Computed values

* NiPt3Si4 (P21/m): r²SCAN mass per unit volume 10.97 g/cm³, formation energy with respect to competing phases 5 meV atom⁻¹, cohesion energy 5.68 eV per atom, electronic density of states at the Fermi level N(EF) 0.25 per eV per atom
* amorphous FeCoP (atomic ratio Fe:Co:P = 55:23:22): r²SCAN (remark: a learned potential made the glass) mass density ρm 7.352 g/cm³, average CN 12.1, mean nearest-neighbour bond distance 2.540 Å, formation energy per atom (E_form) -0.144 eV per atom